Simulation summary

| Formula | Symmetry | System | Functional | Remark | Result |
|---|---|---|---|---|---|
| rhombohedral Cr3Cu2SbSe8 | R-3m, rhombohedral | uud state | WC | - | maximum site-projected spin moment 2.589 μ_B; E − E(FM start) 48.20 meV per Cr atom |
| orthorhombic Sn4Ge4AsO15 | Imm2, orthorhombic | - | MS1 | - | maximum site-projected spin moment 0.423 μ_B |
| cubic RuIn15Sb16 | I-43m, cubic | - | GGA-PBEsol | doubtful: the moment doesn't fit the electron count, so bands are partly filled on this k-mesh | maximum site-projected spin moment 0.305 μ_B |
| tetragonal EuFCl | P4/nmm, tetragonal | (100) surface, 6.0 Å thick layer | HSE | - | maximum site-projected spin moment 6.735 μ_B |
| monoclinic TaGdO4 | P2/c, monoclinic | -2% (001) biaxial strain | r2SCAN0 | - | maximum site-projected spin moment 6.959 μ_B; ΔE vs. the undeformed cell 9.542 meV/atom; mean in-plane stress (negative in compression) -6.327 GPa |
| monoclinic CrCuBaTe3 | P21/m, monoclinic | (010) surface, 10.5 Å thick layer | GGA-PBEsol | - | maximum site-projected spin moment 3.120 μ_B |
| tetragonal Tl9GdTe6 | I4/m, tetragonal | - | GGA-PBEsol | - | maximum site-projected spin moment 6.923 μ_B |
| trigonal MnNa2F6 | P-31m, trigonal | ferromagnetic (0001) sheets with alternating magnetization | GGA-PBEsol | - | maximum site-projected spin moment 2.487 μ_B; energy relative to the FM-initialized state -0.87 meV per Mn atom |
| tetragonal AmOCl | P4/nmm, tetragonal | ε_[110] = +1.5%, uniaxial | PBEsol+SOC | - | maximum site-projected spin moment 5.650 μ_B; largest orbital moment magnitude on any atom 1.500 μ_B |
| trigonal WV3Si2C6 | P3m1, trigonal | P3m1-type order, 8% pairs of dissimilar atoms | GGA-PBEsol | - | maximum site-projected spin moment 0.040 μ_B; total energy with respect to the P3m1 configuration with 0% unlike-atom pairs -1.122 meV/atom; spin polarisation near the Fermi level 2.71 % |
| trigonal U2PN2 | P-3m1, trigonal | (10-11) surface, 8.7 Å thick layer | GGA-PBEsol | doubtful | maximum site-projected spin moment 1.241 μ_B |
| LaMnF5 | C2/c | - | LDA | not the ground state | maximum site-projected spin moment 4.867 μ_B |
| monoclinic RhSeSO8 | Cm, monoclinic | pressurized to 2 GPa | r2SCAN+D3(BJ) | - | maximum site-projected spin moment 0.572 μ_B |